First-principles data

K2IrF6 (P-3m1)
functional: hybrid DFT (HSE06)
electronic permittivity: 2.28
refractive index: 1.51
birefringence: 0.032
reflectance below the gap: 0.041
electronic polarisability: 9.41 Å³ per formula unit

Ca3ZnO4 (P4/mmm)
functional: DFT (r2SCAN)
remark: has imaginary modes
electronic permittivity: 3.91
refractive index: 1.98
birefringence: 0.011
reflectance below the gap: 0.108
electronic polarisability: 12.1 Å³ per formula unit
highest polar longitudinal frequency: 667 cm-1

InSeS (P21/c)
functional: hybrid DFT (HSE06)
electronic permittivity: 6.88
refractive index: 2.62
birefringence: 0.123
reflectance below the gap: 0.201
electronic polarisability: 12.2 Å³ per formula unit

InPSeS3 (P1)
functional: r2SCAN and r2SCAN+rVV10
electronic permittivity: 5.63
ionic permittivity: 3.35
refractive index: 2.37
birefringence: 0.105
reflectance below the gap: 0.166
electronic polarisability: 21.7 Å³ per formula unit

3R β-CuSCN (R3m)
functional: DFT (r2SCAN)
electronic permittivity: 4.60
ionic permittivity: 0.75
refractive index: 2.14
birefringence: 0.556
reflectance below the gap: 0.132
electronic polarisability: 8.83 Å³ per formula unit

CrVO3 (R-3)
functional: hybrid DFT (HSE06)
electronic permittivity: 5.58
refractive index: 2.36
birefringence: 0.059
reflectance below the gap: 0.164
electronic polarisability: 7.17 Å³ per formula unit

InGaAl2O6 (C2/c)
functional: hybrid DFT (HSE06)
electronic permittivity: 3.21
refractive index: 1.79
birefringence: 0.102
reflectance below the gap: 0.080
electronic polarisability: 11.7 Å³ per formula unit

glaserite-type Na3Fe(PO4)2
functional: r2SCAN+U and HSE06
electronic permittivity: 2.90
ionic permittivity: 7.88
refractive index: 1.70
birefringence: 0.095
reflectance below the gap: 0.067
electronic polarisability: 14.6 Å³ per formula unit

cubic BAs
functional: DFT-LDA
electronic permittivity: 9.66

Ba3YInS6 (R-3c)
functional: hybrid DFT (HSE06)
electronic permittivity: 5.23
refractive index: 2.29
birefringence: 0.102
reflectance below the gap: 0.153
electronic polarisability: 40.7 Å³ per formula unit

MgZrN2 (I4_1/amd)
functional: hybrid DFT (HSE06)
electronic permittivity: 7.42
refractive index: 2.72
birefringence: 0.085
reflectance below the gap: 0.214
electronic polarisability: 7.44 Å³ per formula unit

CrTiWO6 (P4_2nm)
functional: hybrid DFT (HSE06)
electronic permittivity: 6.43
refractive index: 2.54
birefringence: 0.226
reflectance below the gap: 0.189
electronic polarisability: 14.7 Å³ per formula unit

KNaLaNbO5 (P4/nmm)
functional: DFT (r2SCAN)
electronic permittivity: 3.39
ionic permittivity: 10.4
refractive index: 1.84
birefringence: 0.066
reflectance below the gap: 0.088
electronic polarisability: 14.7 Å³ per formula unit

BaNb2O6 (Pbam)
functional: hybrid DFT (HSE06)
electronic permittivity: 4.54
refractive index: 2.13
birefringence: 0.240
reflectance below the gap: 0.131
electronic polarisability: 16.2 Å³ per formula unit

CrSnAsO6 (P42nm)
functional: hybrid DFT (HSE06)
electronic permittivity: 4.30
refractive index: 2.07
birefringence: 0.127
reflectance below the gap: 0.122
electronic polarisability: 11.6 Å³ per formula unit

K2Ag2GeS4 (Fddd)
functional: DFT (r2SCAN)
electronic permittivity: 4.78
ionic permittivity: 6.28
refractive index: 2.19
birefringence: 0.152
reflectance below the gap: 0.139
electronic polarisability: 29.9 Å³ per formula unit

beta-Ga2O3 (C2/m)
functional: r2SCAN+D3
electronic permittivity: 3.76
expt.: electronic permittivity = 3.7 (square of refractive index)

LiGaSiO4 (Pna2_1)
functional: DFT (r2SCAN)
electronic permittivity: 2.64
ionic permittivity: 2.89
refractive index: 1.62
birefringence: 0.026
reflectance below the gap: 0.057
electronic polarisability: 7.01 Å³ per formula unit

CdZn4O5 (I-4m2)
functional: DFT (r2SCAN)
electronic permittivity: 5.18
ionic permittivity: 5.14
refractive index: 2.28
birefringence: 0.014
reflectance below the gap: 0.152
electronic polarisability: 17.5 Å³ per formula unit

Ag2SnF6 (P4_2/mnm)
functional: hybrid DFT (HSE06)
electronic permittivity: 2.29
refractive index: 1.51
birefringence: 0.019
reflectance below the gap: 0.042
electronic polarisability: 10.6 Å³ per formula unit

Li3LaBi2 (P-3m1)
functional: DFT (r2SCAN)
electronic permittivity: 14.4
ionic permittivity: 14.4
refractive index: 3.79
birefringence: 0.017
reflectance below the gap: 0.340
electronic polarisability: 28.8 Å³ per formula unit

RbTl(SO4)2 (R32)
functional: DFT (r2SCAN)
remark: has imaginary modes
electronic permittivity: 2.89
refractive index: 1.70
birefringence: 0.023
reflectance below the gap: 0.067
electronic polarisability: 16.6 Å³ per formula unit
highest polar longitudinal frequency: 1261 cm-1

Sr3SmRhO6 (R-3c)
functional: DFT (r2SCAN)
electronic permittivity: 4.51
ionic permittivity: 9.57
refractive index: 2.12
birefringence: 0.206
reflectance below the gap: 0.130
electronic polarisability: 20.5 Å³ per formula unit

PbZr2O6 (P-31m)
functional: B3LYP
electronic permittivity: 5.13
lowest optical vibration at Γ: 73 cm⁻¹
highest vibration at Γ, with the longitudinal shift: 662 cm⁻¹

Ca3Fe2TiO8 (P2_1)
functional: hybrid DFT (HSE06)
electronic permittivity: 4.46
refractive index: 2.11
birefringence: 0.034
reflectance below the gap: 0.128
electronic polarisability: 21.5 Å³ per formula unit

SrTi(AsO4)2 (C2/m)
functional: hybrid DFT (HSE06)
electronic permittivity: 3.33
refractive index: 1.82
birefringence: 0.068
reflectance below the gap: 0.085
electronic polarisability: 17.3 Å³ per formula unit

PbSiO3 (P2/c)
functional: r2SCAN0
electronic permittivity: 3.40
lowest optical vibration at Γ: 28 cm⁻¹
highest vibration at Γ, with the longitudinal shift: 1164 cm⁻¹

SrCr(AsO4)2 (C2/m)
functional: hybrid DFT (HSE06)
electronic permittivity: 3.77
refractive index: 1.94
birefringence: 0.241
reflectance below the gap: 0.102
electronic polarisability: 18.2 Å³ per formula unit

KPt2Se3 (R-3m)
functional: hybrid DFT (HSE06)
electronic permittivity: 8.22
refractive index: 2.87
birefringence: 1.094
reflectance below the gap: 0.233
electronic polarisability: 25.2 Å³ per formula unit

Cu6TaVS8 (P-4m2)
functional: DFT (r2SCAN)
electronic permittivity: 6.29
ionic permittivity: 0.33
refractive index: 2.51
birefringence: 0.004
reflectance below the gap: 0.185
electronic polarisability: 48.9 Å³ per formula unit

SnSiF6 (Fm-3m)
functional: DFT (r2SCAN)
remark: has imaginary modes
electronic permittivity: 2.14
refractive index: 1.46
birefringence: 0.000
reflectance below the gap: 0.035
electronic polarisability: 9.01 Å³ per formula unit
highest polar longitudinal frequency: 803 cm-1

half-Heusler ScPdBi (F-43m)
functional: hybrid DFT (HSE06)
electronic permittivity: 20.5
refractive index: 4.53
birefringence: 0.000
reflectance below the gap: 0.407
electronic polarisability: 14.0 Å³ per formula unit